With r²SCAN, we obtain for InGa₃O₆ (space group P-1, no. 2) a conventional cell volume (20 atoms) of 227.4 Å³ and a volume per atom of 11.37 Å³. With HSE06, we obtain for alpha-magnesium hydride (space group P4₂/mnm, no. 136) a volume of the unit cell (Z = 2) of 60.36 Å³ and a volume per atom of 10.06 Å³. With r2SCAN+rVV10, we obtain for LaSn₂Se₄ (space group Cmcm, no. 63) a cell volume V of 766.4 Å³, a number of formula units Z of 4 and a volume per atom of 27.37 Å³. Calculations on BaPtRuGe₂ (space group I-4m2, no. 119) with SevenNet-0 (machine-learned potential) yield a unit cell volume of 219.4 Å³ and a number of formula units Z of 2. Calculations on CuSc₂ZrO (space group P4/mmm, no. 123) with LDA yield a cell volume of 77.33 Å³ and a number of formula units Z of 1. With MEAM (force field), we obtain for hcp Ir (space group P63/mmc) a cell volume V (2 atoms) of 28.34 Å³. With r²SCAN, we obtain for Sr₅LaN₄ (space group C2/m, no. 12) a cell volume of 481.4 Å³ and a number of formula units Z of 2. With r²SCAN, we obtain for InGa₆As₇ (space group R3m, no. 160) a unit cell volume (hexagonal axes, 42 atoms) of 989.2 Å³.